Computed values

| crystal | symmetry | system | measured | theory | remark | result |
|---|---|---|---|---|---|---|
| DyHg2 | P6/mmm | - | - | r²SCAN | - | volume-specific absorption cross-section σ_abs/V of a small sphere in H₂O (400–700 nm) 18 μm²/μm³; volume-specific absorption cross-section σ_abs/V of a small sphere in H₂O (700–1350 nm) 6.0 μm²/μm³ |
| LaPdCu4 | F-43m | - | - | r²SCAN | - | average La Bader charge 1.40 e; average Pd Bader charge -0.63 e; average Cu Bader charge -0.19 e |
| BN | F-43m | (C_B + V_N) complex | - | HSE | C_B–v_N can rearrange into a lower defect | metastable transition level ε(0/-1) measured from the VBM 4.91 eV; metastable transition level ε(0/-1) measured down from the CBM 0.88 eV |
| huangite (CaAl6(SO4)4(OH)12) | - | (0001) slab, terminated by O (out of 4 O), with S, 3 O (out of 4 O) and 3 H beneath, from the bulk band edges | - | HSE | - | E_vac − E_VBM 10.05 eV |
| VNiPt | Pmmn | - | - | r²SCAN | - | bare conduction-electron plasma energy E_p 4.91 eV; minimum unscreened plasma energy over polarizations 1.96 eV; energy of the lowest plasmon mode 12.98 eV; solar-weighted absorptance of an optically thick sample 37 %; visible transmittance T_vis at a film thickness of 10 nm 10 %; hyperbolic bandwidth 0.00 eV |
| eta-MgZn2 | P63/mmc | - | MgZn2 (η', distorted Ni2In (B8_2) type, P21/m): density 4.34 g/cm³ (density from lattice constants, precipitate in Al-Zn-Mg alloy, electron diffraction) | r²SCAN | - | ρ 5.38 g/cm^3; ΔE vs. competing phases -21 meV per atom; cohesion energy 1.71 eV atom⁻¹; D(E_F) 0.21 per eV per atom |
| YFe5B2 | Immm | - | - | r²SCAN | - | bare conduction-electron plasma energy E_p 4.10 eV; minimum unscreened plasma energy over polarizations 3.71 eV; energy of the lowest plasmon mode 18.12 eV; localized surface plasmon resonance quality factor −ε_1/ε_2 at 633 nm 0.03; solar-weighted absorptance of an optically thick sample 41 %; visible transmittance T_vis at a film thickness of 10 nm 21 % |
| Zn2VO4 | P4122 | - | - | r2SCAN+U | - | Curie-Weiss temperature θ_CW -2.3 K |
| Zr2Ni2AlSb | I-42d | 121Sb nuclear gamma resonance (NGR) spectrum | - | r²SCAN | - | isomeric shift of Sb referred to InSb 2.59 mm/s; eQV_zz(Sb) -1.22 mm/s; principal EFG component V_zz at the Sb site 2.78 ×10²¹ V/m²; quadrupole asymmetry parameter for antimony 0.00 |
| CsRbSn2O3 | R-3m | - | - | HSE | - | calculated E_g^dir 1.795 eV |
| SmCu2Sn2 | P4/nmm | - | - | r²SCAN | - | Drude plasma energy ħΩ_p 4.48 eV; v_F,rms 6.96 ×10⁵ m/s; resistivity–mean free path product (ρλ) 18.0 ×10⁻¹⁶ Ω m²; minimum plasma energy ħω_p 3.76 eV; Drude plasma energy (maximum over directions) 4.81 eV; best-axis ρλ 16.0 ×10⁻¹⁶ Ω m² |
| MgRuSi4 | I4/mcm | - | - | r²SCAN | - | volume-specific absorption cross-section σ_abs/V of a small sphere in H₂O (400–700 nm) 8.6 μm²/μm³; volume-specific absorption cross-section σ_abs/V of a small sphere in H₂O (700–1350 nm) 3.0 μm²/μm³ |